crystal; space group; theory; result
CdMgSe2; P-4m2; DFT (LDA); "volume of the unit cell 106.7 Å³; number of formula units Z 1"
Ag4AlAu4; Cm; DFT-r2SCAN; "volume of the unit cell (Z = 2) 307.8 Å³; volume per atom 17.10 Å³"
LiScTe2; Pmma; r²SCAN+D3(BJ); "volume of the unit cell 203.6 Å³; number of atoms in the cell 8; volume per atom 25.45 Å³"
SnSi3O8; Pmmm; MS-B86bl; "volume of the unit cell 109.4 Å³; number of formula units Z 1; volume per atom 9.114 Å³"
B4CrTi; Pmma; DFT-r2SCAN; volume of the unit cell (Z = 2) 98.04 Å³
Au; Fm-3m; EAM (force field); volume of the unit cell (4 atoms) 67.42 Å³
MnFe3Al4; I4/mmm; DFT-r2SCAN; "volume of the unit cell 205.3 Å³; number of atoms in the cell 16"
Am2FeO7Sb; Imma; r²SCAN+U; "volume of the unit cell 565.4 Å³; number of formula units Z 4"
NiRhRuTa; Pmmm; BEEF-vdW; volume of the unit cell (4 atoms) 56.62 Å³
C8H6Se2; P21/c; r²SCAN+D3(BJ); "volume of the unit cell 385.2 Å³; number of formula units Z 2; volume per atom 12.04 Å³"
Co2GePtSi2; P4/mmm; DFT-PBEsol; "volume of the unit cell 73.66 Å³; number of atoms in the cell 6"
BaGe4KRu4; F222; DFT-r2SCAN; "volume of the unit cell 854.0 Å³; number of formula units Z 4; volume per atom 21.35 Å³"
SmBiW2O9; Pnma; r²SCAN+D3; "volume of the unit cell 729.6 Å³; number of formula units Z 4"
GaIn3Se4; Cm; rev-vdW-DF2; "volume of the unit cell 457.5 Å³; number of formula units Z 2"
FIRb; I4/mmm; DFT-HSE06; "volume of the unit cell 375.4 Å³; number of formula units Z 4; volume per atom 31.28 Å³"
Ag3Al; C2/c; EAM (force field); volume of the unit cell (16 atoms) 269.0 Å³
CeSe3Tl2; P21/m; r²SCAN+rVV10; volume of the unit cell (12 atoms) 367.1 Å³
AlGa3Ni4Y8; I4/mmm; SevenNet-l3i5 (machine-learned potential); "volume of the unit cell 683.1 Å³; number of formula units Z 2"
SnSi7; Cm; DFT-PBEsol; "volume of the unit cell 344.6 Å³; number of atoms in the cell 16"
BCsP4Si3; Pbcm; vdW-DF-cx; volume of the unit cell (Z = 4) 826.6 Å³
AgAsBrNi; R3m; MACE-MPA-0 (machine-learned potential); "volume of the unit cell (hexagonal axes) 249.2 Å³; number of formula units Z 3"
PbSeTeZn; Fmmm; revPBE; "volume of the unit cell 996.1 Å³; number of formula units Z 8"
KCrO3F; P1; DFT-r2SCAN; "volume of the unit cell 192.5 Å³; number of formula units Z 2"
O6V2W; P42/mnm; DFT-r2SCAN; volume of the unit cell (18 atoms) 189.4 Å³
Fe5Ga2Ge; I4/mmm; DFT-r2SCAN; volume of the unit cell (Z = 2) 201.1 Å³
Au2Al3; P-3m1; r²SCAN+D3(BJ); "volume of the unit cell 86.98 Å³; number of formula units Z 1"
Ag2ZnSiS4; Pmn21; DFT-r2SCAN; "volume of the unit cell 332.4 Å³; number of atoms in the cell 16"
Se5TlY3; P21/m; r²SCAN+rVV10; volume of the unit cell (18 atoms) 548.3 Å³
Co4NbTi; F-43m; DFT-r2SCAN; volume of the unit cell (Z = 4) 303.8 Å³
NbO; Pm-3m; r²SCAN+rVV10; volume of the unit cell (6 atoms) 76.41 Å³
Fe; Fm-3m; PET-OMat-S (machine-learned potential); volume of the unit cell (4 atoms) 41.32 Å³
CaSb2Te3U3; P63/mcm; r²SCAN+rVV10; volume of the unit cell (18 atoms) 509.4 Å³